Calculated properties

formula & space group & theory & result \\
\hline
barium strontium tin oxide BaSrSn4O6 & Amm2, orthorhombic & DFT-PBEsol & unit cell volume (24 atoms) 463.2 Å³ \\
Sr2NbMoO6 & P21/c & r2SCAN+rVV10 & unit cell volume (20 atoms) 257.2 Å³ \\
NaGaS2 & P-6m2 & DFT (LDA) & unit cell volume (8 atoms) 182.1 Å³ \\
hafnium indium carbide Hf2In2C & R-3m, rhombohedral & PET-OMAD-S (machine-learned potential) & unit cell volume (hexagonal axes, 15 atoms) 284.4 Å³ \\
strontium gold antimonide SrAu4Sb & F-43m, cubic & AM05 & unit cell volume (Z = 4) 502.4 Å³ \\
CaCoS2O8 & C2/m, monoclinic & DFT-PBEsol & unit cell volume 292.8 Å³; number of formula units Z 2 \\
GeSi3O8 & P3221, trigonal & DFT-r2SCAN & unit cell volume 461.9 Å³; number of formula units Z 3 \\
Nb8AlCr3Mo4 intermetallic & Pm-3m, cubic & DFT-PBEsol & unit cell volume 250.5 Å³; number of formula units Z 1 \\